We ran r²SCAN+rVV10+SOC on PbMgC₄N₄S₄ in I4̄ and found that its cell volume (Z = 2) is 530.3 Å³ and its volume per atom is 18.94 Å³.
When Ti₄InN₃ in P6₃/mmc is calculated with r2SCAN meta-GGA, the unit-cell volume (16 atoms) is 188.8 Å³.
When SmCoC2 in Amm2 is calculated with r2SCAN meta-GGA, the cell volume (8 atoms) is 100.3 Å³.
When Ge₂Y₂Te₅ in P3̄m1 is calculated with DFT-LDA, the volume of the unit cell (Z = 1) is 263.7 Å³.
We ran r²SCAN+rVV10 on NiBaSi in Pnma and found that its cell volume is 290.8 Å³ and its number of atoms in the cell is 12.
We ran rMS-RPBEl on Al₅Fe₃ in P4/mmm and found that its unit cell volume (Z = 1) is 100.1 Å³.
We ran r²SCAN+rVV10 on CuCs₂P in Cmcm and found that its unit-cell volume is 509.6 Å³ and its number of formula units Z is 4.
When Ir₂ZrSc in P4/mmm is calculated with DFT (PBEsol), the unit cell volume (Z = 1) is 67.25 Å³.
When NiPt5Cu4Ga2 in C2/m is calculated with DFT-LDA, the unit cell volume is 310.3 Å³, the number of atoms in the cell is 24 and the volume per atom is 12.93 Å³.
We ran HSE06+D3 on HfCdO₃ in R3̄ and found that its cell volume (hexagonal axes) is 386.1 Å³ and its number of formula units Z is 6.
We ran r2SCAN meta-GGA on GaBaN in P4/nmm and found that its cell volume V (Z = 2) is 132.5 Å³.
We ran MACE-MPA-0 (machine-learned potential) on AlGa₂InO₆ in R3 and found that its cell volume (hexagonal axes, 30 atoms) is 310.4 Å³.
We ran r2SCAN meta-GGA on Ga₂AuAg₅ in Immm and found that its unit cell volume (16 atoms) is 272.3 Å³ and its volume per atom is 17.02 Å³.
When Co₃CeB₂ in P6/mmm is calculated with r2SCAN meta-GGA, the unit cell volume is 65.88 Å³ and the number of formula units Z is 1.
When CaMg2P2O8 in P-3 is calculated with DFT (PBEsol), the conventional cell volume (13 atoms) is 174.3 Å³.
When Ti5Ga4 in P63/mcm is calculated with r2SCAN meta-GGA, the unit cell volume is 288.0 Å³, the number of atoms in the cell is 18 and the volume per atom is 16.00 Å³.
We ran DFT (PBEsol) on ScHf₂N₃ in Immm and found that its unit cell volume is 134.8 Å³, its number of atoms in the cell is 12 and its volume per atom is 11.24 Å³.
We ran DFT (PBE) on ZnCd₂MgTe₄ in Cm and found that its cell volume is 544.9 Å³, its number of atoms in the cell is 16 and its volume per atom is 34.06 Å³.
When Ti₃Nb₂N₅ in P6̄m2 is calculated with DFT (PBEsol), the volume of the conventional unit cell (Z = 1) is 99.97 Å³.
When PtBe₅ in F4̄3m is calculated with DFT (PBEsol), the conventional cell volume is 209.8 Å³ and the number of atoms in the cell is 24.
When Ca₄CsAsO₃ in P6̄m2 is calculated with DFT (PBE), the volume of the unit cell (9 atoms) is 232.8 Å³.
When Sn₅STe₄ in C2/m is calculated with SevenNet-l3i5 (machine-learned potential), the unit-cell volume (20 atoms) is 619.2 Å³.
We ran r2SCAN meta-GGA on In₆AuNiPd₄ in I4/mmm and found that its unit cell volume (Z = 2) is 420.1 Å³.
We ran r2SCAN meta-GGA on OsTe₂ in Pnma and found that its unit cell volume is 851.8 Å³ and its number of formula units Z is 12.
We ran AM05 on Pt₂WNb in Pmmm and found that its unit cell volume is 61.37 Å³, its number of formula units Z is 1 and its volume per atom is 15.34 Å³.
When Mg4CdCoO6 in P-3m1 is calculated with PET-OMat-S (machine-learned potential), the volume of the unit cell is 123.9 Å³, the number of atoms in the cell is 12 and the volume per atom is 10.33 Å³.
When KVSe2 in P63/mmc is calculated with r2SCAN meta-GGA, the conventional cell volume is 172.0 Å³ and the number of formula units Z is 2.
When Au₆PdCd in I4/mmm is calculated with PET-OMat-S (machine-learned potential), the unit-cell volume is 285.6 Å³ and the number of formula units Z is 2.
When Cs₂LiMnC₆N₆ in Fm3̄m is calculated with r2SCAN meta-GGA, the volume of the conventional unit cell is 1199 Å³ and the number of atoms in the cell is 64.
When HfNa₂TeO₆ in R3̄ is calculated with HSE06 hybrid DFT, the unit-cell volume (hexagonal axes) is 356.0 Å³ and the number of formula units Z is 3.
We ran DFT (PBEsol) on Ag₄TiMg₃ in P4/mmm and found that its unit cell volume (8 atoms) is 139.6 Å³.
When EuPd5 in Cmmm is calculated with MACE-MPA-0 (machine-learned potential), the unit cell volume (12 atoms) is 227.2 Å³.